DFT results

With r²SCAN, we obtain for tetragonal cesium auride (CsAu) [I4_1/acd, tetragonal] a unit cell volume of 2443 Å³ and a number of formula units Z of 32. With r²SCAN, we obtain for orthorhombic Ta68CsS8 [Cmmm, orthorhombic] a unit cell volume (Z = 2) of 2851 Å³ and a volume per atom of 18.51 Å³. With PET-MAD-S 1.6 (machine-learned potential), we obtain for HfZrMo2Si2 [Pmn21] a unit cell volume of 200.2 Å³, a number of atoms in the cell of 12 and a volume per atom of 16.69 Å³. Calculations on RbSb [P212121] with BLYP yield a unit cell volume (16 atoms) of 777.3 Å³. Calculations on hexagonal iron(II) selenide with PBE+D2 yield a unit cell volume (4 atoms) of 61.14 Å³. Calculations on monoclinic ordered ZnSnSb0.5As1.5 [C2, monoclinic] with r2SCAN+rVV10 yield a unit cell volume of 422.9 Å³ and a number of atoms in the cell of 16. Calculations on trigonal Os2Si [P-3m1, trigonal] with r2SCAN+rVV10 yield a unit cell volume of 40.02 Å³, a number of atoms in the cell of 3 and a volume per atom of 13.34 Å³. With r2SCAN+rVV10, we obtain for trigonal Bi2NdLi3 [P-3m1, trigonal] a unit cell volume of 140.6 Å³ and a number of atoms in the cell of 6. With MS2, we obtain for cubic Zr4C3N [Pm-3m, cubic] a unit cell volume of 101.6 Å³ and a number of formula units Z of 1. With r²SCAN, we obtain for tetragonal Co2Ti2GeTe [P-4m2, tetragonal] a unit cell volume of 93.84 Å³ and a number of atoms in the cell of 6. Calculations on orthorhombic NbK3Te2S2 [Fmm2, orthorhombic] with r2SCAN+rVV10 yield a unit cell volume (32 atoms) of 1086 Å³ and a volume per atom of 33.93 Å³. With r2SCAN+rVV10, we obtain for ternary skutterudite Rh2Ge3Se3 [R-3, rhombohedral] a unit cell volume (hexagonal axes) of 1881 Å³, a number of formula units Z of 12 and a volume per atom of 19.59 Å³. With HISS, we obtain for orthorhombic Sn5Si3 [Amm2, orthorhombic] a unit cell volume of 454.1 Å³ and a number of formula units Z of 2. With PET-MAD-S 1.6 (machine-learned potential), we obtain for rocksalt scandium mononitride [Fm-3m, cubic] a unit cell volume (8 atoms) of 89.81 Å³ and a volume per atom of 11.23 Å³. Calculations on rhombohedral W2MnO7 [R-3, rhombohedral] with r2SCAN+U yield a unit cell volume (hexagonal axes, Z = 3) of 602.4 Å³ and a volume per atom of 20.08 Å³. With SevenNet-0 (machine-learned potential), we obtain for tetragonal magnesium hafnate (MgHfO3) [P4mm, tetragonal] a unit cell volume (Z = 1) of 69.96 Å³ and a volume per atom of 13.99 Å³.